DFT results

r2SCAN run on Mn4SiSe8 [#216] finished: volume of the conventional unit cell (52 atoms) = 1135 Å³, volume per atom = 21.82 Å³